DFT results

tetragonal Y5ZnGa2 (I4/mcm, no. 140)
functional: r2SCAN
400–700 nm absorption cross section per volume of a sphere in water in the small-particle limit: 29 μm²/μm³
700–1350 nm absorption cross section per volume of a sphere in water in the small-particle limit: 5.2 μm²/μm³

Zr10GeSb6 (P-31m)
functional: r2SCAN
400–700 nm absorption cross section per volume of a sphere in water in the small-particle limit: 16 μm²/μm³
700–1350 nm absorption cross section per volume of a sphere in water in the small-particle limit: 5.0 μm²/μm³

orthorhombic CuAu4Al (Cmmm, no. 65)
functional: r2SCAN
400–700 nm absorption cross section per volume of a sphere in water in the small-particle limit: 25 μm²/μm³
700–1350 nm absorption cross section per volume of a sphere in water in the small-particle limit: 1.5 μm²/μm³

YNiZn2 (Cmcm)
functional: r2SCAN
400–700 nm absorption cross section per volume of a sphere in water in the small-particle limit: 15 μm²/μm³
700–1350 nm absorption cross section per volume of a sphere in water in the small-particle limit: 6.1 μm²/μm³

Ca2PdSn8 (P4/mmm)
functional: r2SCAN
400–700 nm absorption cross section per volume of a sphere in water in the small-particle limit: 11 μm²/μm³
700–1350 nm absorption cross section per volume of a sphere in water in the small-particle limit: 2.0 μm²/μm³

LaRh2Al3 (P6/mmm)
functional: r2SCAN
400–700 nm absorption cross section per volume of a sphere in water in the small-particle limit: 22 μm²/μm³
700–1350 nm absorption cross section per volume of a sphere in water in the small-particle limit: 7.2 μm²/μm³

tetragonal Mg6CuIn (I4/mmm, no. 139)
functional: r2SCAN
400–700 nm absorption cross section per volume of a sphere in water in the small-particle limit: 6.4 μm²/μm³
700–1350 nm absorption cross section per volume of a sphere in water in the small-particle limit: 1.7 μm²/μm³

tetragonal CaPd2Ge2 (P4/nmm, no. 129)
functional: r2SCAN
400–700 nm absorption cross section per volume of a sphere in water in the small-particle limit: 37 μm²/μm³
700–1350 nm absorption cross section per volume of a sphere in water in the small-particle limit: 3.5 μm²/μm³

orthorhombic Sc3Pd4In4 (Immm, no. 71)
functional: r2SCAN
400–700 nm absorption cross section per volume of a sphere in water in the small-particle limit: 20 μm²/μm³
700–1350 nm absorption cross section per volume of a sphere in water in the small-particle limit: 4.3 μm²/μm³

tetragonal Ca2Ag5Zn2Al (P4/mbm, no. 127)
functional: r2SCAN
400–700 nm absorption cross section per volume of a sphere in water in the small-particle limit: 23 μm²/μm³
700–1350 nm absorption cross section per volume of a sphere in water in the small-particle limit: 2.0 μm²/μm³

tetragonal MgPdAg2 (P4/mmm, no. 123)
functional: r2SCAN
400–700 nm absorption cross section per volume of a sphere in water in the small-particle limit: 27 μm²/μm³
700–1350 nm absorption cross section per volume of a sphere in water in the small-particle limit: 3.3 μm²/μm³

tetragonal KNa2Hg4 (I4/mmm, no. 139)
functional: r2SCAN
400–700 nm absorption cross section per volume of a sphere in water in the small-particle limit: 24 μm²/μm³
700–1350 nm absorption cross section per volume of a sphere in water in the small-particle limit: 11 μm²/μm³

rhombohedral LaThN2 (R-3m, no. 166)
functional: r2SCAN
400–700 nm absorption cross section per volume of a sphere in water in the small-particle limit: 9.7 μm²/μm³
700–1350 nm absorption cross section per volume of a sphere in water in the small-particle limit: 34 μm²/μm³

cubic Dy4PdGa12 (Im-3m, no. 229)
functional: r2SCAN
400–700 nm absorption cross section per volume of a sphere in water in the small-particle limit: 11 μm²/μm³
700–1350 nm absorption cross section per volume of a sphere in water in the small-particle limit: 3.6 μm²/μm³

monoclinic HfTi3N2 (C2/m, no. 12)
functional: r2SCAN
400–700 nm absorption cross section per volume of a sphere in water in the small-particle limit: 15 μm²/μm³
700–1350 nm absorption cross section per volume of a sphere in water in the small-particle limit: 5.6 μm²/μm³

monoclinic La6NiRu2Cl3 (C2/m, no. 12)
functional: r²SCAN+rVV10
400–700 nm absorption cross section per volume of a sphere in water in the small-particle limit: 13 μm²/μm³
700–1350 nm absorption cross section per volume of a sphere in water in the small-particle limit: 7.2 μm²/μm³

Sc2Ti3Si4 (P21/c)
functional: r2SCAN
400–700 nm absorption cross section per volume of a sphere in water in the small-particle limit: 15 μm²/μm³
700–1350 nm absorption cross section per volume of a sphere in water in the small-particle limit: 6.4 μm²/μm³

orthorhombic Zr2ZnSi (Amm2, no. 38)
functional: r2SCAN
400–700 nm absorption cross section per volume of a sphere in water in the small-particle limit: 15 μm²/μm³
700–1350 nm absorption cross section per volume of a sphere in water in the small-particle limit: 6.0 μm²/μm³

orthorhombic NiSbAs (Pmn2_1, no. 31)
functional: r2SCAN
400–700 nm absorption cross section per volume of a sphere in water in the small-particle limit: 9.6 μm²/μm³
700–1350 nm absorption cross section per volume of a sphere in water in the small-particle limit: 3.7 μm²/μm³

SrMg2Cu2Ge2 (R-3m)
functional: r2SCAN
400–700 nm absorption cross section per volume of a sphere in water in the small-particle limit: 9.2 μm²/μm³
700–1350 nm absorption cross section per volume of a sphere in water in the small-particle limit: 5.5 μm²/μm³

monoclinic La2Pt2Al (C2/c, no. 15)
functional: r2SCAN
400–700 nm absorption cross section per volume of a sphere in water in the small-particle limit: 21 μm²/μm³
700–1350 nm absorption cross section per volume of a sphere in water in the small-particle limit: 4.6 μm²/μm³

triclinic In2Ga5Al (P-1, no. 2)
functional: r2SCAN
400–700 nm absorption cross section per volume of a sphere in water in the small-particle limit: 4.7 μm²/μm³
700–1350 nm absorption cross section per volume of a sphere in water in the small-particle limit: 1.7 μm²/μm³

cubic MoFe4Ir (F-43m, no. 216)
functional: r2SCAN
400–700 nm absorption cross section per volume of a sphere in water in the small-particle limit: 9.5 μm²/μm³
700–1350 nm absorption cross section per volume of a sphere in water in the small-particle limit: 3.3 μm²/μm³

orthorhombic CaPd5Ga7 (Imm2, no. 44)
functional: r2SCAN
400–700 nm absorption cross section per volume of a sphere in water in the small-particle limit: 18 μm²/μm³
700–1350 nm absorption cross section per volume of a sphere in water in the small-particle limit: 4.0 μm²/μm³

monoclinic Y2Mg2Pd3 (C2/m, no. 12)
functional: r2SCAN
400–700 nm absorption cross section per volume of a sphere in water in the small-particle limit: 27 μm²/μm³
700–1350 nm absorption cross section per volume of a sphere in water in the small-particle limit: 5.4 μm²/μm³

trigonal ScHfAg2Sn2 (P3m1, no. 156)
functional: r2SCAN
400–700 nm absorption cross section per volume of a sphere in water in the small-particle limit: 13 μm²/μm³
700–1350 nm absorption cross section per volume of a sphere in water in the small-particle limit: 4.2 μm²/μm³

FeCuAl2 (P4/mmm)
functional: r2SCAN
400–700 nm absorption cross section per volume of a sphere in water in the small-particle limit: 16 μm²/μm³
700–1350 nm absorption cross section per volume of a sphere in water in the small-particle limit: 6.6 μm²/μm³

tetragonal Ti3CrRh2 (P4/mmm, no. 123)
functional: r2SCAN
400–700 nm absorption cross section per volume of a sphere in water in the small-particle limit: 10 μm²/μm³
700–1350 nm absorption cross section per volume of a sphere in water in the small-particle limit: 4.3 μm²/μm³

tetragonal SmNi2As2 (I4/mmm, no. 139)
functional: r2SCAN
400–700 nm absorption cross section per volume of a sphere in water in the small-particle limit: 20 μm²/μm³
700–1350 nm absorption cross section per volume of a sphere in water in the small-particle limit: 5.7 μm²/μm³

tetragonal La2Pt3Zn4Ga (P-4m2, no. 115)
functional: r2SCAN
400–700 nm absorption cross section per volume of a sphere in water in the small-particle limit: 20 μm²/μm³
700–1350 nm absorption cross section per volume of a sphere in water in the small-particle limit: 4.9 μm²/μm³

cubic TiFe3C (Pm-3m, no. 221)
functional: r2SCAN
400–700 nm absorption cross section per volume of a sphere in water in the small-particle limit: 11 μm²/μm³
700–1350 nm absorption cross section per volume of a sphere in water in the small-particle limit: 3.3 μm²/μm³

La4NiIn (C2/c)
functional: r2SCAN
400–700 nm absorption cross section per volume of a sphere in water in the small-particle limit: 18 μm²/μm³
700–1350 nm absorption cross section per volume of a sphere in water in the small-particle limit: 4.4 μm²/μm³